[r²SCAN] RhPt₅Cu₂ (Pbam, #55): ρλ figure of merit along the worst transport axis = 8.93 ×10⁻¹⁶ Ω m²
[r²SCAN] Hf₃Zr₃FeTe₂ (P6̄2m, #189): single-crystal elastic constant C11 = 205 GPa, single-crystal elastic constant C12 = 85.7 GPa, single-crystal elastic constant C13 = 87.7 GPa, single-crystal elastic constant C33 = 166 GPa, single-crystal elastic constant C44 = 83.1 GPa
[r²SCAN] RuZnP (Pnma, #62): electric field gradient (EFG) V_zz at ruthenium nuclei = 1.87 ×10²¹ V/m², quadrupole asymmetry parameter for ruthenium = 0.36, magnitude of the Ru quadrupole coupling constant = 20.7 MHz, highest ν_NQR(Ru) = 6.07 MHz, electric field gradient (EFG) V_zz at zinc nuclei = -2.47 ×10²¹ V/m², quadrupole asymmetry parameter for zinc = 0.41
[r2SCAN with HSE06 band edges] sodium thioarsenite (Na₃AsS₃) (P2₁3, #198), point defect Gd_Na, 4a site at x = 0.82, y = 0.82, z = 0.82, growth conditions giving the lowest defect formation energy (remark: further charges may be stable): E_form at the VBM (q = 0) = 2.31 eV
[DFT-LDA] CoPtAgCu (Pmm2, #25), in the CoNiAgCu lattice: computed bandgap energy = 0.00 eV
[r²SCAN] ScNbGa (P4/nmm, #129): width of the hyperbolic frequency range = 0.13 eV, absorptive part ε_2 of the interband dielectric function averaged from 800 to 2500 nm = 32
[HSE] BaCo₂Ga₅ (Immm, #71), (0 1 0) slab, 10.3 Å thick: work function = 3.67 eV
[r²SCAN] ScZrRhPd (F-43m): enthalpy of formation = -0.83 eV per atom